NiP3O9 (P-1) / r2SCAN+U shifted to the HSE06 gap / onset of direct absorption at 10 per μm: 1.60 eV / efficiency of an ideal solar cell 0.5 μm thick by direct absorption: 30.5 %
Na2Hg(HF2)F4 (#58) / hybrid DFT (HSE06) / sizes of the largest moments within atomic spheres (Hg): 0.36 μB / sizes of the largest moments within atomic spheres (F): 0.17 μB
VS (#187), (11-20) face, film thickness 10.9 Å / DFT (PBEsol) / density of states within about 0.2 eV of the Fermi level: 0.726 states/eV per atom / spin polarisation near the Fermi level: 14.12 % / largest spin moment on one atom: 1.391 μB
amorphous Si0.69Al0.31O0.922N0.615 / r2SCAN+rVV10 (remark: a learned potential made the glass) / Cahill-Pohl minimum thermal conductivity at 300 K: 1.4 W/(m K) / Cahill-Pohl minimum thermal conductivity at high temperature: 1.9 W/(m K) / longitudinal speed of sound: 8.00 km/s / transverse speed of sound: 4.74 km/s
SbAs3Se6 (P21/m) / r2SCAN+rVV10 with HSE06 band edges / p type limit above valence band: 0.03 eV / n type limit below conduction band: 0.33 eV
YRhZnGe2 (#119) / DFT (r2SCAN) / colour CIELAB (L*): 75 / colour CIELAB (a*): 4 / colour CIELAB (b*): 5 / colour CIELAB (C*): 6
In(001) on Co2Si(100), lattice match 4 / r2SCAN+rVV10 / work of separation: 2.98 J/m² / shortest distance across: 2.51 Å / contact potential: 0.00219 eV
Co3Ge7 (#229) / DFT (r2SCAN) / plasma frequency: 1.60 eV / rms Fermi velocity: 3.12 ×10⁵ m/s / resistivity times mean free path: 62.7 ×10⁻¹⁶ Ω m²
Sr4GeTeI2 (#10) / hybrid DFT (HSE06) / calculated least direct gap: 0.56 eV / calculated band gap with spin-orbit coupling: 0.55 eV / calculated least direct gap with spin-orbit coupling: 0.55 eV
KNa2ScCl6 (R3) / r2SCAN+rVV10 / electron density of states mass: 31 m_e / effective density of conduction states at 300 K: 4.3e+21 per cm³ / distance to the next conduction band: 0.01 eV / hole mass: 21 m_e / hole density of states mass: 28 m_e / effective density of valence states at 300 K: 3.7e+21 per cm³
ZnSiP2 (Cm) / vdW-DF2 / calculated band gap: 0.51 eV [experiment: ZnSiP2 (chalcopyrite, I-42d): band gap 2.07 eV (298 K, pseudodirect, possibly indirect)]
GeSbS (Pnna) / r2SCAN with spin–orbit coupling / undoped Seebeck coefficient (900 K): -626 μV/K
Y4ZnSeS2 (#10) / DFT (r2SCAN) / elastic constant (C44): 63.2 GPa / elastic constant (C55): 62.2 GPa / elastic constant (C66): 45.5 GPa / elastic constant (C15): -17.9 GPa / elastic constant (C25): 25.1 GPa / elastic constant (C35): -1.1 GPa
Ag2CrGaF8 (Cmmm), neutral Ag vacancy, 24-atom cell / PBEsol+DMFT / largest lasting moment of a d shell in the paramagnet: 2.940 μB / largest instantaneous moment of a d shell: 3.030 μB
Al31Bi (#221), Bi at infinite dilution / DFT (r2SCAN) / heat of solution of the dopant: 2.13 eV / heat of solution of the dopant at saturation: 2.14 eV / change of volume by one atom of the dopant: 19.1 Å³ / binding energy of the dopant with a vacancy: 0.52 eV
CaPmReN4 (#11) / DFT (r2SCAN) (remark: 4f levels left out) / calculated least direct gap: 2.52 eV / calculated band gap with spin-orbit coupling: 2.34 eV / calculated least direct gap with spin-orbit coupling: 2.49 eV
SrPtAgGa2 (#129) / DFT (r2SCAN) / elastic constant (C11): 115 GPa / elastic constant (C12): 52.5 GPa / elastic constant (C13): 77.5 GPa / elastic constant (C33): 104 GPa / elastic constant (C44): 31.3 GPa / elastic constant (C66): 14.2 GPa
Ni2Si on Si(110), with segregated Y / DFT (r2SCAN) / interface energy: 0.67 J/m²
V3O4 (#141) / DFT (r2SCAN) / largest atomic moment: 1.75 μB
Zr2PtN (Cmcm) / DFT (r2SCAN) / states at the Fermi level per eV per atom of its element (Zr 4d): 0.89 / states at the Fermi level per eV per atom of its element (Pt 5d): 0.36 / states at the Fermi level per eV per atom of its element (N 2p): 0.13
rhombohedral perovskite LaGaO3, shear strain of +1.8% between the [0001] and [1-100] directions / OFR2 / mean electron mass: 0.48 electron masses
Ta2Co3Ni2 (#12) / DFT (r2SCAN) / elastic constant (C44): 138 GPa / elastic constant (C55): 78.0 GPa / elastic constant (C66): 139 GPa / elastic constant (C15): -13.1 GPa / elastic constant (C25): 16.9 GPa / elastic constant (C35): 49.4 GPa
Ni5SnGe (#123) / DFT (r2SCAN) / states at Fermi level with spin-orbit coupling: 0.20 per eV per atom
Pm-3m YZn(110) on Fm-3m CaO(100) / r2SCAN+rVV10 (remark: this method failed a lab check: work of separation) / work of separation: 1.08 J/m²